1. PbTm2S4 (Pnma): r2SCAN+rVV10 conventional cell volume 658.0 Å³, number of formula units Z 4
2. U5Co9B4 (P6/mmm): r²SCAN conventional cell volume 229.7 Å³, number of formula units Z 1, volume per atom 12.76 Å³
3. SrGa4 (I4/mmm): PET-OMAD-S (machine-learned potential) conventional cell volume (Z = 2) 205.4 Å³
4. zinc tin diphosphide (P-4m2): PET-OMat-S (machine-learned potential) conventional cell volume 92.75 Å³, number of atoms in the cell 4
5. Ir2PtCuAl8 (C222): PBEsol conventional cell volume 372.3 Å³, number of atoms in the cell 24, volume per atom 15.51 Å³
6. ZrSSe (P3m1): rev-vdW-DF2 conventional cell volume (Z = 1) 71.63 Å³, volume per atom 23.88 Å³
7. cubic cadmium thioindate: LDA conventional cell volume 1241 Å³, number of formula units Z 8
8. Sc5In (P-62m): r²SCAN conventional cell volume (Z = 1) 143.6 Å³, volume per atom 23.94 Å³